DFT results

MgRh2Bi (Fm-3m); DFT-r2SCAN; convex hull distance ΔE_hull 103 meV per atom; cohesive energy (E_coh) 4.00 eV/atom; Fermi-level density of states 0.40 per eV per atom; bare electronic specific heat coefficient γ 3.76 mJ/(mol K²); ρ 10.78 g/cm^3; ΔE_f with SOC -0.228 eV/atom
Sr2Pt4GaAl3 (P-4m2); DFT-r2SCAN; convex hull distance ΔE_hull 7 meV per atom; cohesive energy (E_coh) 5.02 eV/atom; Fermi-level density of states 0.46 per eV per atom; bare electronic specific heat coefficient γ 10.8 mJ/(mol K²); ρ 9.31 g/cm^3; ΔE_f with SOC -1.005 eV/atom
La3Pd2Zn2Si4 (Immm); DFT-r2SCAN; convex hull distance ΔE_hull 38 meV per atom; cohesive energy (E_coh) 4.60 eV/atom; Fermi-level density of states 0.54 per eV per atom; bare electronic specific heat coefficient γ 13.9 mJ/(mol K²); ρ 6.42 g/cm^3
KCu2PdBr8 (P-1); r2SCAN+U+rVV10; convex hull distance ΔE_hull 100 meV per atom; Fermi-level density of states 0.32 per eV per atom; bare electronic specific heat coefficient γ 9.1 mJ/(mol K²); ρ 4.33 g/cm^3
Al2Ti5N3 (R-3m); DFT-r2SCAN; convex hull distance ΔE_hull 9 meV per atom; cohesive energy (E_coh) 5.92 eV/atom; Fermi-level density of states 0.53 per eV per atom; bare electronic specific heat coefficient γ 12.4 mJ/(mol K²); ρ 4.51 g/cm^3
Mg9InGa2 (P4/mmm); DFT-r2SCAN; convex hull distance ΔE_hull 31 meV per atom; cohesive energy (E_coh) 2.04 eV/atom; Fermi-level density of states 0.39 per eV per atom; bare electronic specific heat coefficient γ 11.2 mJ/(mol K²); ρ 3.15 g/cm^3
Y2Pd6B (R-3m); DFT-r2SCAN; convex hull distance ΔE_hull 0.0 meV per atom; cohesive energy (E_coh) 5.19 eV/atom; Fermi-level density of states 0.26 per eV per atom; bare electronic specific heat coefficient γ 5.58 mJ/(mol K²); ρ 9.43 g/cm^3
EuZrP2 (R-3m); DFT-r2SCAN; convex hull distance ΔE_hull 0.0 meV per atom; cohesive energy (E_coh) 5.22 eV/atom; Fermi-level density of states 0.49 per eV per atom; bare electronic specific heat coefficient γ 4.60 mJ/(mol K²); ρ 5.84 g/cm^3
ZrPt6In (P4/mmm); DFT-r2SCAN; convex hull distance ΔE_hull 0.0 meV per atom; cohesive energy (E_coh) 6.09 eV/atom; Fermi-level density of states 0.49 per eV per atom; bare electronic specific heat coefficient γ 9.28 mJ/(mol K²); ρ 17.62 g/cm^3; ΔE_f with SOC -0.778 eV/atom
ZnAl5 (Cm); DFT-r2SCAN; convex hull distance ΔE_hull 60 meV per atom; cohesive energy (E_coh) 3.18 eV/atom; Fermi-level density of states 0.38 per eV per atom; bare electronic specific heat coefficient γ 5.40 mJ/(mol K²); ρ 3.50 g/cm^3
β-MgPd3 (Pm-3m); DFT-r2SCAN; convex hull distance ΔE_hull 8 meV per atom; cohesive energy (E_coh) 3.97 eV/atom; Fermi-level density of states 0.91 per eV per atom; bare electronic specific heat coefficient γ 8.60 mJ/(mol K²); ρ 9.39 g/cm^3
MnCoRhGe (F-43m); DFT-r2SCAN; convex hull distance ΔE_hull 11 meV per atom; cohesive energy (E_coh) 4.74 eV/atom; Fermi-level density of states 0.27 per eV per atom; bare electronic specific heat coefficient γ 2.52 mJ/(mol K²); ρ 9.39 g/cm^3